{"compound": "Pd2Co (001)", "space_group": "I4/mmm", "system": "22.2 Å film", "method": "SOGGA", "work function [eV]": 4.9}
{"compound": "Nb6Mn5Ru", "space_group": "Immm", "system": "(001) surface, 19.4 Å film", "method": "r2SCAN", "work function [eV]": 4.4}
{"compound": "Sn3Ti2Zr3", "space_group": "P6_3/mcm", "method": "r2SCAN", "shear modulus [GPa]": 61.0, "Young's modulus [GPa]": 156, "Poisson ratio": 0.28, "density [g/cm³]": 7.18, "hydrostatic bulk modulus [GPa]": 116, "universal anisotropy index": 0.46}
{"compound": "Ga2Pd9Sr", "space_group": "I4_1/amd", "method": "r2SCAN", "states at the Fermi level [per eV per atom]": 0.41}
{"compound": "ScYTeO6", "space_group": "P-31c", "system": "at 300 K", "method": "r2SCAN", "lattice thermal conductivity within one 100 nm grain (a) [W/(m K)]": 6.1, "lattice thermal conductivity within one 100 nm grain (b) [W/(m K)]": 6.1, "lattice thermal conductivity within one 100 nm grain (c) [W/(m K)]": 5.1}
{"compound": "ZnNa2S2", "space_group": "Ibam", "system": "electrons in the conduction band", "method": "r2SCAN with spin–orbit coupling", "Seebeck coefficient at 900 K (doping 1e+18 per cm³) [μV/K]": -472, "Seebeck coefficient at 900 K (doping 1e+19 per cm³) [μV/K]": -278, "Seebeck coefficient at 900 K (doping 1e+20 per cm³) [μV/K]": -112}
{"compound": "Zn2IrNi9", "space_group": "P4/mmm", "method": "r2SCAN", "formation energy [eV per atom]": -0.1}
{"compound": "Bi2Mg", "space_group": "P4/nmm", "method": "r2SCAN+rVV10", "unscreened plasma energy of free electrons [eV]": 4.56, "least unscreened plasma energy over polarisations [eV]": 1.17, "lowest plasmon [eV]": 13.10, "plasmonic quality −ε1/ε2 at 633 nm": 0.69, "sunlight absorbed by an opaque piece [%]": 32}
{"compound": "4H-carborundum", "system": "B(i) migration, +1 charge state", "method": "r2SCAN", "remark": "this method missed its lab check", "migration barrier (within the (0 0 1) plane) [eV]": 0.94}
{"compound": "YCa2SrS4", "space_group": "P2/m", "method": "r2SCAN", "volume [Å³ per atom]": 23}
{"compound": "Ni4Fe3 (010)", "space_group": "Immm", "system": "8.8 Å film", "method": "LDA", "work function [eV]": 4.5}
{"compound": "CoAcH6", "space_group": "R-3m", "method": "r2SCAN", "electron mass (in the ab plane) [m_e]": 0.66, "electron mass (along c) [m_e]": 0.74}
{"compound": "Ba3Sr3P3ICl2", "space_group": "Cm", "system": "-3.6% biaxial strain in the (001) plane, other dimensions held", "method": "r2SCAN", "lowest optical phonon at the zone centre (negative if imaginary) [cm⁻¹]": 64.07}
{"compound": "Pd5NbAs", "space_group": "P4/mmm", "method": "r2SCAN", "permittivity at 633 nm (ε1)": -2.0, "permittivity at 633 nm (ε2)": 32}
{"compound": "Sn2MgBa", "space_group": "Pnma", "method": "r2SCAN", "volume [Å³ per atom]": 32}
{"compound": "VCr2Na2Te6", "space_group": "C2/m", "method": "r2SCAN+rVV10", "volume [Å³ per atom]": 27}